First-principles data

Within PET-OMat-S (machine-learned potential), Sb<sub>2</sub>GaP<sub>2</sub>As in Imm2 is found to have a unit-cell volume of 327.3 Å³ and a number of atoms in the cell of 12.
Cs<sub>3</sub>TaSnAs<sub>4</sub> in Cmc2<sub>1</sub> was studied in DFT (r2SCAN), where its unit-cell volume (Z = 4) equals 1451 Å³.
Within PET-OMAD-S (machine-learned potential), PdAu<sub>4</sub>Cu<sub>3</sub>Sn<sub>4</sub> in C2/m is found to have a unit-cell volume (Z = 2) of 429.2 Å³ and a volume per atom of 17.88 Å³.
Within r²SCAN+U, Tl<sub>2</sub>ScMoF<sub>6</sub> in Fm-3m is found to have a unit-cell volume of 726.8 Å³ and a number of atoms in the cell of 40.